Calculated properties

Task: estimate the r2SCAN+D3 result for AlBr3 in P21/c.
Answer: conventional cell volume (Z = 4) 523.7 Å³

Q: What does vdW-DF give for MoGaSb in I4mm?
A: The volume of the unit cell is 112.9 Å³ and the number of formula units Z is 2.

Task: estimate the LDA result for Sc3Ag2Zn in P4/mmm.
Answer: conventional cell volume 109.2 Å³ and number of formula units Z 1

Q: What does r2SCAN give for Mn$_{6}$FeZnN$_{2}$ in P4/mmm, #123?
A: The volume of the unit cell is 121.5 Å³, the number of atoms in the cell is 10 and the volume per atom is 12.15 Å³.

Task: estimate the PET-MAD-S 1.6 (machine-learned potential) result for Mg$_{3}$CdHg$_{5}$Zn$_{3}$S$_{12}$ in P31m, #157.
Answer: cell volume V 563.7 Å³ and number of atoms in the cell 24

Q: What does r2SCAN+rVV10 give for SrMgC in Pnma, #62?
A: The unit-cell volume is 235.9 Å³ and the number of atoms in the cell is 12.

Task: estimate the vdW-DF2 result for MgLu2Zn in P4/mmm.
Answer: cell volume V 97.66 Å³ and number of atoms in the cell 4

Task: estimate the MACE-MPA-0 (machine-learned potential) result for Ge$_{3}$Si$_{2}$C$_{3}$ in Fmm2, #42.
Answer: unit cell volume 442.3 Å³, number of atoms in the cell 32 and volume per atom 13.82 Å³

Q: What does PET-OMat-S (machine-learned potential) give for SrCe$_{3}$Hg$_{4}$ in Im$\bar{3}$m, #229?
A: The cell volume is 478.6 Å³ and the number of formula units Z is 2.

Task: estimate the MS-B86bl result for Hf$_{2}$TaVCr$_{8}$ in P$\bar{4}$m2, #115.
Answer: volume of the conventional unit cell (12 atoms) 163.7 Å³

Task: estimate the LDA result for hafnium diselenide (HfSe$_{2}$) in P2$_{1}$/c, #14.
Answer: volume of the unit cell (12 atoms) 260.8 Å³

Task: estimate the SG4 result for Sc$_{6}$HfZrCu$_{4}$ in I4/mmm, #139.
Answer: unit cell volume 447.7 Å³, number of formula units Z 2 and volume per atom 18.66 Å³

Q: What does HSE06 give for La2MgSnO6 in P21/c?
A: The unit cell volume is 258.8 Å³, the number of formula units Z is 2 and the volume per atom is 12.94 Å³.

Task: estimate the PET-MAD-S 1.6 (machine-learned potential) result for Ca$_{4}$Po$_{3}$Te in Pm$\bar{3}$m, #221.
Answer: unit-cell volume (Z = 1) 272.5 Å³

Q: What does OFR2 give for TaRu$_{4}$Al$_{3}$ in P4/mmm, #123?
A: The volume of the unit cell (Z = 1) is 110.4 Å³ and the volume per atom is 13.79 Å³.

Q: What does PBE+U give for Co3Al2Si3O12 in Ia-3d?
A: The volume of the unit cell is 1555 Å³ and the number of formula units Z is 8.

Task: estimate the PBE result for PbCdTe2 in R3m.
Answer: conventional cell volume (hexagonal axes) 1003 Å³ and number of formula units Z 6

Q: What does vdW-DF-cx give for Li$_{2}$ZnBr$_{3}$Cl in Cm, #8?
A: The cell volume V is 369.7 Å³ and the number of formula units Z is 2.

Q: What does PBEsol give for Pb$_{3}$ZnS$_{3}$Te in Pm, #6?
A: The conventional cell volume is 249.0 Å³ and the number of atoms in the cell is 8.

Q: What does PBEsol give for LiTiPt$_{2}$ in Fm$\bar{3}$m, #225?
A: The unit cell volume (Z = 4) is 224.8 Å³.

Q: What does GFN1-xTB (tight binding) give for Ga$_{2}$Al$_{2}$NAs$_{2}$P in Cm, #8?
A: The volume of the unit cell is 621.0 Å³ and the number of formula units Z is 4.

Q: What does MACE-MPA-0 (machine-learned potential) give for germanium(II) oxide (GeO) in Fm$\bar{3}$m, #225?
A: The unit cell volume (Z = 4) is 109.6 Å³ and the volume per atom is 13.70 Å³.

Task: estimate the r2SCAN result for Ca$_{4}$AgTe$_{5}$ in I4/m, #87.
Answer: cell volume V 625.8 Å³, number of atoms in the cell 20 and volume per atom 31.29 Å³

Q: What does r2SCAN+rVV10 give for Cs₂TiI₄Br₂ in I4/mmm?
A: The unit cell volume (Z = 2) is 700.6 Å³.